Calculated properties

1. Ti5C2N3 in R-3m, B substituting for C, 25% B: r²SCAN+rVV10 density of states within about 0.4 eV of the Fermi level 0.329 states/eV per atom